Calculated properties

formula, symmetry, case, theory, density of states within about 0.4 eV of the Fermi level [states/eV per atom]
SrCaPt4Sb4, "P4/nmm, no. 129", 2 + 2 superlattice, MS-PBEl, 0.460